## V2Co3Sn2 (I4/mmm)
r2SCAN meta-GGA results
D_calc: 7.78 g/cc
formation energy with respect to competing phases: 110 meV per atom
E_coh per atom: 4.27 eV/atom
total density of states (TDOS) at EF: 0.54 per eV per atom

## Ta2TiBi2Ca2O12 (P1)
r2SCAN meta-GGA results
D_calc: 7.47 g/cc
formation energy with respect to competing phases: 8 meV per atom
E_coh per atom: 6.16 eV/atom

## TiRhCu2O6 (R-3m)
r2SCAN meta-GGA results
D_calc: 6.10 g/cc
formation energy with respect to competing phases: 210 meV per atom
E_coh per atom: 4.88 eV/atom
total density of states (TDOS) at EF: 0.18 per eV per atom

## amorphous Hf43Y37La15Al5 oxide
r²SCAN+rVV10 results
remark: a learned potential made the glass
material density: 7.10 g/cc

## amorphous Al6B19Fe75
r2SCAN meta-GGA results
remark: a learned potential made the glass
material density: 7.004 g/cc
average coordination number: 12.135
avg. bond length: 2.486 Å
E_form: 0.009 eV/atom

## AlIn3As3N (R3m)
r2SCAN meta-GGA results
D_calc: 5.394 g/cc
average nearest-neighbor distance: 2.359 Å
cell parameter a: 4.050 Å
unit cell dimension c: 39.67 Å
average nearest-neighbor distance at the 4-coordinate N site: 2.267 Å

## ScZnAgSe3 (Cm)
HSE06 hybrid DFT results
D_calc: 4.785 g/cc
average nearest-neighbor distance: 2.509 Å
cell parameter a: 13.89 Å
lattice constant b: 4.197 Å
unit cell dimension c: 6.013 Å
β (conventional cell): 115.7 deg

## amorphous Zr55Hf21Ti15La9 oxide
r²SCAN+rVV10 results
remark: a learned potential made the glass
material density: 6.165 g/cc
elastic modulus: 138.240 GPa
average cation coordination number: 6.420
avg. bond length: 2.143 Å
E_form: -3.643 eV/atom

## La2Ba3Ge2Se4 (R-3m)
r²SCAN+rVV10 results
D_calc: 5.61 g/cc
formation energy with respect to competing phases: 25 meV per atom
E_coh per atom: 5.02 eV/atom
total density of states (TDOS) at EF: 0.26 per eV per atom

## RuW6C7 (R3m)
r2SCAN meta-GGA results
D_calc: 14.47 g/cc
formation energy with respect to competing phases: 188 meV per atom
E_coh per atom: 7.64 eV/atom
total density of states (TDOS) at EF: 0.25 per eV per atom

## Cu4Ti3Ca3 (Imma)
r2SCAN meta-GGA results
D_calc: 4.08 g/cc
formation energy with respect to competing phases: 20 meV per atom
E_coh per atom: 3.68 eV/atom
total density of states (TDOS) at EF: 0.55 per eV per atom

## TiScBa2S6 (R-3m)
r2SCAN meta-GGA results
D_calc: 3.88 g/cc

## an amorphous solid of 70.0% TeO2, 19.0% WO3, 7.0% Na2O, 4.0% Nb2O5 by moles
r²SCAN+rVV10 results
remark: a learned potential made the glass
material density: 5.59 g/cc

## CuZr5Sb3 (P63/mcm)
r2SCAN meta-GGA results
D_calc: 7.86 g/cc
formation energy with respect to competing phases: -60 meV per atom
E_coh per atom: 5.22 eV/atom
total density of states (TDOS) at EF: 0.48 per eV per atom

## TaNbReB4 (Imm2)
r2SCAN meta-GGA results
D_calc: 11.83 g/cc
formation energy with respect to competing phases: 274 meV per atom
E_coh per atom: 7.10 eV/atom
total density of states (TDOS) at EF: 0.35 per eV per atom

## amorphous In79Zn21 oxide
r²SCAN+rVV10 results
remark: a learned potential made the glass
material density: 6.77 g/cc